## Rb$_2$CeNpN$_4$ in P2/m, #10, neptunium-237 Mössbauer spectra
r2SCAN results
isomer shift against NpAl2 (Np): -44 mm/s

## LiGdHg$_{16}$Be$_2$Se$_{20}$ (011) in P1, #1
r2SCAN+rVV10 results
surface energy: 0.36 J/m²

## In$_2$SnS in I$\bar{4}$2d, #122, at 300 K
r2SCAN+rVV10 results
frequency below which heat is carried in 100 nm grains (50%): 37 cm-1
frequency below which heat is carried in 100 nm grains (90%): 107 cm-1

## Ba$_2$ZnIn$_3$ in Cm, #8, on the lattice of Ba2MgIn3
r2SCAN results
mean distance to the nearest neighbour: 3.191 Å
mean distance from the Zn site to its 4 nearest neighbours: 3.012 Å

## Zr$_2$Ni$_3$Zn in P6$_3$/mmc, #194
r2SCAN results
electrons per atom (filled shells, Zr 4d): 3.3
band centre from the Fermi level (filled shells, Zr 4d): -2.37 eV
electrons per atom (filled shells, Ni 3d): 8.8
band centre from the Fermi level (filled shells, Ni 3d): -2.21 eV
electrons per atom (filled shells, Zn 3d): 9.9
band centre from the Fermi level (filled shells, Zn 3d): -7.37 eV

## lithium stannate in Cmmm, #65, +1.2% uniaxial strain along [100]
PET-OMat-S (machine-learned potential) results
volume: 10.8 Å³ per atom

## Y$_5$Al$_3$C$_4$ in C2/m, #12
r2SCAN results
bulk modulus: 87 GPa

## amorphous Ti74Nb20Bi6 oxide
r2SCAN+rVV10 results
remark: a learned potential made the glass
density: 4.40 g/cm³

## Pr$_3$Si$_2$S$_8$Br in C2/c, #15
r2SCAN+rVV10 results
density: 4.10 g/cm³
energy above competing phases: -26 meV/atom
expt.: density 4.168 g/cm³ (single crystal, X-ray density)

## CaBiO2Cl in P21/m, (010) surface, 10.2 Å film
HSE06 results
surface energy: 0.55 J/m²

## Nb$_4$Pt$_5$Sn$_5$ in I$\bar{4}$, #82, neutral vacant Pt site (8-fold site), 28-atom cell, from the pure elements
MACE-MPA-0 (machine-learned potential) results
formation energy: 3.42 eV

## Ta$_2$Co$_3$Au$_2$ in R$\bar{3}$m, #166
r2SCAN results
resistivity times mean free path along worst axis: 19.2 ×10⁻¹⁶ Ω m²
spin polarisation of current: 18 %

## Bi$_6$TeO$_{12}$ in R$\bar{3}$, #148
r2SCAN+rVV10 results
largest acousto-optic figure of merit for longitudinal sound: 28.00 10⁻¹⁵ s³/kg
largest Brillouin figure n⁷p²/ρv: 577.5 10⁻⁹ m² s/kg
change of the mean refractive index with pressure: 10.79 10⁻³ per GPa
largest stress-optic coefficient: 54.26 per TPa

## MnPd4Sb in C2/m
r2SCAN results
site moments (Mn): 4.15 μB
site moments (Sb): -0.05 μB

## Th$_2$ScNi$_2$ in P4/mbm, #127
r2SCAN results
nearest neighbours (Ni–Ni): 2.69 Å
nearest neighbours (Th–Ni): 2.85 Å
nearest neighbours (Sc–Ni): 3.00 Å

## RhIrGe2 in P21/m
r2SCAN results
resistivity times mean free path along worst axis: 25.9 ×10⁻¹⁶ Ω m²

## Mn$_2$CoZn in P4/mmm, #123
r2SCAN results
formation energy: -0.15 eV per atom

## Ag$_2$AlBSe$_4$ in I$\bar{4}$, #82, interstitial H atom, in the growth that favours it most
r2SCAN with HSE06 band edges results
formation energy with Fermi level at valence band top (charge +1): 0.73 eV
formation energy with Fermi level at valence band top (charge -1): 2.52 eV

## ScSb$_2$S$_4$Br in C2/m, #12
r2SCAN+rVV10 results
electrons per atom (filled shells, Br 4p): 5.5
band centre from the valence band top (filled shells, Br 4p): -2.75 eV

## Cs2NaAs3O9 in P63/m
r2SCAN results
formation energy: -1.63 eV per atom

## film of cubic SrCl$_2$(110) on orthorhombic Sr$_2$SnS$_4$(010)
r2SCAN+rVV10 results
work of separation: 0.512 J/m²
shortest distance across: 2.90 Å
interface dipole: -0.680 eV

## rock salt barium sulphide in Fm$\bar{3}$m, #225
r2SCAN+rVV10 results
energy above hull: 0.0 meV/atom
cohesive energy: 5.10 eV/atom
density: 4.31 g/cm³
expt.: cohesive energy 4.7 eV per atom (from formation heats), density 4.25 g/cm³ (cubic, 298 K)

## Nb4InC2O in P-6m2
r2SCAN results
interband ε2 (3 eV): 13
interband ε2 (5 eV): 11

## Mg$_5$PdAu$_2$Sn$_2$ in P4/mbm, #127
r2SCAN results
states at Fermi level with spin-orbit coupling: 0.30 per eV per atom